Formula, Symmetry, System, experimental value, Theory, Remark, Result
KIr2Ge2, No. 139, "(001) surface, different surface termination", -, DFT (r2SCAN), -, γ_surf 0.54 J/m2
Li5Pd6In5, Pmmm, no spin, -, r2SCAN+rVV10, -, heat of formation -0.52 eV atom⁻¹
CuAl, No. 156, -, -, DFT-PBEsol, -, product of resistivity and electron mean free path in the ab plane 10.47 10⁻¹⁶ Ω m²; ρλ along the c-axis 10.16 10⁻¹⁶ Ω m²
Pd2AgH2, No. 139, -, -, DFT (r2SCAN), -, calculated density 9.94 g/cm³; energy above the convex hull of competing phases 24 meV per atom; E_coh 3.22 eV atom⁻¹; total DOS at the Fermi energy 0.18 per eV per atom
ZnSb2Br2, No. 166, -, -, "r2SCAN with independent particles and rev-vdW-DF2's gap, where absorption reaches 1 per μm", 1.00 eV above the gap, absorption onset (α = 1 μm⁻¹) 1.07 eV
Zr3TiNi12, No. 187, -, -, DFT (r2SCAN), -, heat of formation -0.44 eV atom⁻¹
TiMnNi2Sb2, No. 122, -, -, DFT-PBE, -, net spin moment 0.00 Bohr magnetons per atom
C14 ZrMn2, P63/mmc, -, -, DFT-PBEsol, doubtful, highest spin moment of any atom 0.864 μ_B
ScAgSb2, P4/nmm, "wavelength: 1550, thickness: 10", -, "PBEsol, from the optical spectrum", -, free-carrier plasma frequency ω_p 4.90 eV
Ca6Ti6GeF40, No. 1, -, -, r2SCAN+U, -, calculated E_g (direct) 5.30 eV
CeIrIn, No. 189, -, -, DFT-PBE, -, mean atomic volume 22.2 Å³ per atom
Zr10Au3Al3, Fmm2, -, -, DFT (LDA), -, calculated density 8.47 g/cm³; total DOS at the Fermi energy 1.08 per eV per atom
RaAuH3, P4/mbm, -, -, DFT (r2SCAN), -, heat of formation -0.34 eV atom⁻¹
LiGa2, No. 129, -, -, DFT (r2SCAN), -, net spin moment 0.00 Bohr magnetons per atom
tetragonal YC2, I4/mmm, -, "a = 3.661, c = 6.173 Å (CaC2 type), density 4.528 g/cm³ (CaC2 type)", DFT-PBEsol, -, unit-cell parameter a 3.624 Å; unit-cell parameter c 6.150 Å; calculated density 4.644 g/cm³; average nearest-neighbor distance ⟨d_NN⟩ 1.675 Å
KNbSe2, No. 194, under biaxial strain of -2% in the (0001) plane, -, PET-OMAD-S (machine-learned potential), -, lowest zone-centre optic mode frequency (negative when imaginary) 40.13 cm^-1
fluorite-type LaH2, Fm-3m, +3% biaxial strain in the (001) plane, -, DFT-PBE, -, lowest zone-centre optic mode frequency (negative when imaginary) 757.5 cm^-1
BiFeO4, No. 109, -, -, r2SCAN+U, -, calculated density 7.49 g/cm³; energy above the convex hull of competing phases 43 meV per atom
AgCa2YS4, P2/m, -, -, hybrid DFT (HSE06), -, calculated band gap 1.96 eV
AgAuIn2Se4, No. 7, -, -, r2SCAN+rVV10, -, mean atomic volume 27.1 Å³ per atom
Ga4As3Sb, No. 38, "neutral H in an interstitial position, supercell size: 32 atoms, reference: pure elements", -, optB88-vdW, doubtful: it includes the strain energy of another functional's geometry, ΔE_f 1.54 eV
SrLa4Sb4Te, No. 139, -, -, DFT (r2SCAN), -, heat of formation -1.62 eV atom⁻¹
TaSiC2, No. 115, -, -, PET-OMAD-S (machine-learned potential), -, Voigt–Reuss–Hill shear modulus 80.40 GPa; Hill-averaged Young's modulus 213.7 GPa; elastic modulus C11 368.5 GPa; elastic modulus C12 87.95 GPa; elastic modulus C13 161.3 GPa; elastic modulus C33 318.9 GPa
NaFeO2, I-42d, -, -, DFT (r2SCAN), -, maximal altermagnetic spin-splitting energy 0.10 eV; energy gain of the most stable altermagnetic configuration over the lowest non-altermagnetic one 89.9 meV per magnetic atom
Li4Ti3O8, C2, -, -, r2SCAN+U, -, heat of formation -2.95 eV atom⁻¹
VSi3, No. 139, -, -, DFT (r2SCAN), -, mean atomic volume 12.6 Å³ per atom
CuAu-ordered GaAlAs2, No. 115, -, "Al0.5Ga0.5As (alloy, F-43m): thermal conductivity 11 W/(m K) (alloy)", DFT-PBEsol, -, "lowest zone-centre optic mode frequency (negative when imaginary) 83.36 cm^-1; Tr(κ_L)/3 at 300 K 36.18 W/mK; basal-plane (⊥ c) lattice thermal conductivity at T = 300 K 38.25 W/mK; κ_ph ∥ c at 300 K 32.05 W/mK; κ_l,avg (300 K, no isotope scattering) 36.68 W/mK"
cubic Laves phase ZrMo2, -, under biaxial strain of +2.4% in the (001) plane, -, DFT-PBEsol, -, ρλ along the c-axis 12.07 10⁻¹⁶ Ω m²; strain energy E_s 15.05 meV per atom; average of the two in-plane principal stresses (tension taken as positive) 5.373 GPa
BN, No. 187, "two-dimensional crystal, 2-layer stack", -, DFT (LDA), -, cleaving energy 0.16 J/m2
Nowotny–Juza LiCdN, -, -, -, DFT (LDA), -, v_L (polycrystal) 4.982 km s⁻¹; polycrystalline transverse sound velocity 2.297 km s⁻¹; Debye temperature from elastic wave velocities 336.1 K
VCl2, No. 51, -, VCl2 (P-3m1): formation enthalpy -452 kJ/mol (298 K), r2SCAN+U, -, heat of formation -1.46 eV atom⁻¹
Mn3GaN, Pm-3m, -, -, "r2SCAN, from the Fermi surface", -, mean intraband plasma frequency 4.47 eV